Simulation summary

At the r2SCAN+rVV10 with HSE06 band edges level, the fcc Pt(100)/orthorhombic Bi2SiO5(100) interface, fit 3 (remark: this method failed a lab check: a barrier's change between two metals on one substrate) shows a Schottky barrier Φn of 1.40 eV and a Schottky barrier Φp of 2.34 eV. At the r2SCAN+rVV10 with HSE06 band edges level, the tetragonal Zr5Te4(100)/tetragonal Ga2AsP(100) [zincblende (110)] interface (remark: this method failed a lab check: a barrier's change between two metals on one substrate) shows a Schottky barrier Φn of 0.53 eV and a Schottky barrier Φp of 1.23 eV. According to r2SCAN+rVV10 with HSE06 band edges, Pm-3m ErMg(100) on I4/mmm Sr2TiO4(001) (remark: this method failed a lab check: a barrier's change between two metals on one substrate; 4f levels left out) has a Schottky barrier Φn of -0.0984 eV and a Schottky barrier Φp of 3.63 eV. According to r2SCAN with HSE06 band edges, the Si(110)–CoSi2 interface, with interfacial Er (remark: this method failed its lab check; 4f levels left out) has a Schottky barrier Φn of 0.42 eV and a Schottky barrier Φp of 0.70 eV. At the r2SCAN with hybrid band edges level, amorphous Al0.5Mg0.5O0.91N0.23 on monolayer WS2 (remark: a learned potential made the glass; this method failed its lab check) shows a conduction-edge offset (barrier for electrons) of 2.259 eV and a valence-edge offset (barrier for holes) of 0.674 eV. At the r2SCAN+rVV10 with HSE06 band edges level, a film of Rh(001) on baddeleyite-structured ZrO2(−111) shows a Schottky barrier Φn of 2.06 eV. At the r2SCAN+rVV10 with HSE06 band edges level, a film of TiAl(101) on corundum-structured Al2O3(11−20) shows a Schottky barrier Φn of 3.03 eV. Experimentally, W on Ta2O5 (amorphous) has a Schottky barrier for electrons of 0.88 eV (film, effective barrier, top interface, sputtered W on Ta2O5, I-V temperature dependence). According to r2SCAN+rVV10 with HSE06 band edges, a film of W(110) on Ta2O5(100) has a Schottky barrier Φn of 1.24 eV.